When the (01-1) surface of C7H8CuIN2O [P-1] (ending in H (out of OH2) over OH (out of OH2) and CH) is calculated with r2SCAN+rVV10, the direction-averaged surface stress (tensile positive) is 0.1 N/m. When the (101) surface of BaRh2Ge2 [I4/mmm] (ending in half a plane of Ba over Rh) is calculated with r2SCAN, the direction-averaged surface stress (tensile positive) is 0.5 N/m.